trigonal SrMgZn2Si2 [#164] was studied in LDA, where its DOS within ~0.2 eV of EF equals 0.222 states/eV per atom. A free-standing 2D crystal of monoclinic ZrTi2SnSe8 [#12] (1 layer) was studied in r2SCAN, where its DOS within ~0.2 eV of EF equals 0.108 states/eV per atom. cubic TiAgF6 [#225] (on the lattice of HfAgF6) was studied in rSCAN, where its DOS within ~0.2 eV of EF equals 0.714 states/eV per atom. hexagonal SrPdP [#194] was studied in HSE06, where its DOS within ~0.2 eV of EF equals 0.259 states/eV per atom. Within PBEsol+SOC, cubic Mn3Rh [#221] (+2.25% biaxial strain in the (001) plane) is found to have a DOS within ~0.2 eV of EF of 1.459 states/eV per atom, a maximum local spin moment of 0.585 μ_B and a max. abs. orbital moment on a single atom of 0.009 μ_B. When unstrained Mn3Rh (phase not stated) is measured, the ordered moment is 3.6 μB (for Mn, 77 K, neutron diffraction). CaCu4In [F-43m] was studied in LDA, where its DOS within ~0.2 eV of EF equals 0.483 states/eV per atom. Within r2SCAN, V2AlC MAX phase [#194] (+4.5% uniaxial strain along [1-100], other dimensions held) is found to have a DOS within ~0.2 eV of EF of 0.593 states/eV per atom, a strain energy of 24.79 meV per atom and a uniaxial stress σ (positive in tension) of 14.24 GPa. Within LDA, Ta2HfAsP2 [Amm2] is found to have a DOS within ~0.2 eV of EF of 0.684 states/eV per atom. Within r2SCAN+SOC, tetragonal Cd4PbS5 [#139] is found to have a DOS within ~0.2 eV of EF of 0.054 states/eV per atom. Within PBEsol+SOC, orthorhombic ordered LaAgZn0.5Hg0.5Ga2 [#21] is found to have a DOS within ~0.2 eV of EF of 0.377 states/eV per atom. tetragonal Hf2RuZn [#123] was studied in LDA, where its DOS within ~0.2 eV of EF equals 0.390 states/eV per atom and its mean Fermi velocity ⟨vF⟩ equals 3.647 10⁵ m/s. Within r2SCAN-L, RuSn2 [I4/mcm] (-0.8% biaxial strain in the (100) plane) is found to have a DOS within ~0.2 eV of EF of 0.639 states/eV per atom.